Within r2SCAN, Ga6PdMg (No. 12) is found to have an electric field gradient V_zz at Mg of 1.60 ×10²¹ V/m², a magnesium electric field gradient (EFG) asymmetry parameter of 0.75, a magnitude of C_Q(Mg) of 7.71 MHz, a highest nuclear quadrupole resonance frequency of magnesium of 2.12 MHz, an electric field gradient V_zz at Pd of 4.77 ×10²¹ V/m² and a palladium electric field gradient (EFG) asymmetry parameter of 0.70.

Within r2SCAN, Ni5ZrSi (No. 123) is found to have an electric field gradient V_zz at Zr of 1.80 ×10²¹ V/m², a zirconium electric field gradient (EFG) asymmetry parameter of 0.00, a magnitude of C_Q(Zr) of 7.66 MHz, a highest nuclear quadrupole resonance frequency of zirconium of 2.30 MHz, an electric field gradient V_zz at Si of 1.62 ×10²¹ V/m² and a silicon electric field gradient (EFG) asymmetry parameter of 0.00.